DFT-r2SCAN predicts that trigonal MgTlO₆Br [P312] has an elastic constant C33 of 185.9 GPa, an elastic constant C44 of 30.30 GPa, a ν_VRH of 0.333, a longitudinal wave velocity of the polycrystalline aggregate of 5.457 km/s, a vt (polycrystal) of 2.730 km/s and a Debye temperature derived from elastic moduli of 403.3 K. BLYP gives AlB2-type vanadium diboride an elastic constant C33 of 435 GPa, an elastic constant C44 of 184 GPa and an elastic constant C66 of 259 GPa.